LiSb2F7 [Pnma] was studied in r2SCAN+rVV10, where its root mean square displacement (RMSD) of F along the crystallographic a axis at 298 K equals 0.162 angstrom, its u_rms(F) along b at 298 K equals 0.132 angstrom and its u_rms of F along c at 298 K equals 0.158 angstrom.
Cr2(CN2)3 [R-3c] was studied in r2SCAN, where its u_rms of Cr along c at 298 K equals 0.059 angstrom, its Cr RMS displacement ⊥ c at 298 K equals 0.072 angstrom, its u_rms of C along c at 298 K equals 0.069 angstrom, its C RMS displacement ⊥ c at 298 K equals 0.084 angstrom, its u_rms of N along c at 298 K equals 0.071 angstrom and its N RMS displacement ⊥ c at 298 K equals 0.094 angstrom.
CuGa2AsSe2 [I-4m2] was studied in r2SCAN, where its u_rms of Cu along c at 298 K equals 0.127 angstrom, its Cu RMS displacement ⊥ c at 298 K equals 0.124 angstrom, its u_rms of Ga along c at 298 K equals 0.097 angstrom, its Ga RMS displacement ⊥ c at 298 K equals 0.094 angstrom, its u_rms of As along c at 298 K equals 0.089 angstrom and its As RMS displacement ⊥ c at 298 K equals 0.086 angstrom.
La(CN2)F [Cmcm, no. 63] was studied in r2SCAN, where its root mean square displacement (RMSD) of N along the crystallographic a axis at 298 K equals 0.100 angstrom, its u_rms(N) along b at 298 K equals 0.082 angstrom, its u_rms of N along c at 298 K equals 0.096 angstrom, its root mean square displacement (RMSD) of F along the crystallographic a axis at 298 K equals 0.106 angstrom, its u_rms(F) along b at 298 K equals 0.111 angstrom and its u_rms of F along c at 298 K equals 0.107 angstrom.
Within r2SCAN, ScNiGe [Pnma, no. 62] is found to have a root mean square displacement (RMSD) of Sc along the crystallographic a axis at 298 K of 0.073 angstrom, a u_rms(Sc) along b at 298 K of 0.080 angstrom, a u_rms of Sc along c at 298 K of 0.078 angstrom, a root mean square displacement (RMSD) of Ni along the crystallographic a axis at 298 K of 0.097 angstrom, a u_rms(Ni) along b at 298 K of 0.075 angstrom and a u_rms of Ni along c at 298 K of 0.075 angstrom.
AlAsO4 [Cmmm, no. 65] was studied in r2SCAN, where its root mean square displacement (RMSD) of O along the crystallographic a axis at 298 K equals 0.060 angstrom, its u_rms(O) along b at 298 K equals 0.065 angstrom and its u_rms of O along c at 298 K equals 0.054 angstrom.
CrOCl [Pmmn, no. 59] was studied in r2SCAN+U+rVV10, where its root mean square displacement (RMSD) of Cl along the crystallographic a axis at 298 K equals 0.079 angstrom, its u_rms(Cl) along b at 298 K equals 0.143 angstrom and its u_rms of Cl along c at 298 K equals 0.092 angstrom.
KTlO2 [R-3m, no. 166] was studied in r2SCAN, where its u_rms of K along c at 298 K equals 0.101 angstrom, its K RMS displacement ⊥ c at 298 K equals 0.112 angstrom, its u_rms of Tl along c at 298 K equals 0.090 angstrom, its Tl RMS displacement ⊥ c at 298 K equals 0.073 angstrom, its u_rms of O along c at 298 K equals 0.093 angstrom and its O RMS displacement ⊥ c at 298 K equals 0.094 angstrom.
BaAl(BO3)F2 [P-62c, no. 190] was studied in r2SCAN, where its u_rms of Ba along c at 298 K equals 0.086 angstrom, its Ba RMS displacement ⊥ c at 298 K equals 0.089 angstrom, its u_rms of Al along c at 298 K equals 0.085 angstrom, its Al RMS displacement ⊥ c at 298 K equals 0.071 angstrom, its u_rms of B along c at 298 K equals 0.091 angstrom and its B RMS displacement ⊥ c at 298 K equals 0.070 angstrom.
Within r2SCAN, RuTa2O7F [Cmmm, no. 65] is found to have a root mean square displacement (RMSD) of O along the crystallographic a axis at 298 K of 0.083 angstrom, a u_rms(O) along b at 298 K of 0.082 angstrom, a u_rms of O along c at 298 K of 0.082 angstrom, a root mean square displacement (RMSD) of F along the crystallographic a axis at 298 K of 0.085 angstrom, a u_rms(F) along b at 298 K of 0.060 angstrom and a u_rms of F along c at 298 K of 0.125 angstrom.
Within r2SCAN, Ga2SiS [I-42d, no. 122] is found to have a u_rms of Ga along c at 298 K of 0.098 angstrom, a Ga RMS displacement ⊥ c at 298 K of 0.098 angstrom, a u_rms of Si along c at 298 K of 0.090 angstrom, a Si RMS displacement ⊥ c at 298 K of 0.091 angstrom, a u_rms of S along c at 298 K of 0.088 angstrom and a S RMS displacement ⊥ c at 298 K of 0.088 angstrom.
CaZnCoF6 [P-31c, no. 163] was studied in r2SCAN+U, where its u_rms of Ca along c at 298 K equals 0.083 angstrom, its Ca RMS displacement ⊥ c at 298 K equals 0.093 angstrom, its u_rms of Zn along c at 298 K equals 0.106 angstrom, its Zn RMS displacement ⊥ c at 298 K equals 0.085 angstrom, its u_rms of Co along c at 298 K equals 0.106 angstrom and its Co RMS displacement ⊥ c at 298 K equals 0.082 angstrom.